Task: estimate the r2SCAN result for SrLa8Co2 [C2/m, #12].
Answer: interband ε2 (3 eV) 12 and interband ε2 (5 eV) 4.1